{"formula": "Pt₂NiAl₃ intermetallic", "sg": "R3m", "case": "biaxially strained by +1% in the (11-20) plane", "xc": "BLYP", "theoretical energy gap [eV]": 0.00}